YFeF6 in R-3 by r2SCAN+U => C15 -5.0 GPa